DFT results

With DFT-r2SCAN, we obtain for the (110) face of nickel molybdate (Cmcm) (9.4 Å slab) a surface energy of 2.3 J/m².
Calculations on the (110) face of Li2MgH4 (Cmmm) with r²SCAN+rVV10 (remark: may be polar) yield a surface energy of 1.3 J/m².
With DFT-r2SCAN, we obtain for the (100) face of Zn8GaSi7Sb16 (I-4) a surface energy of 0.6 J/m².
Calculations on the (001) surface of BeGeP2 (I-42d) with r²SCAN+rVV10 yield a surface energy of 1.4 J/m².